{"compound": "GdTi₃Ni₃Sn₄", "space_group": "R3m", "method": "DFT (r2SCAN)", "formation energy [eV per atom]": -0.55}
{"compound": "Fe₂GaO₄", "space_group": "Fd3̄m", "method": "DFT (r2SCAN)", "density [g/cm³]": 5.55, "energy above competing phases [meV/atom]": 27, "cohesive energy [eV/atom]": 5.10, "states at Fermi level [per eV per atom]": 0.54}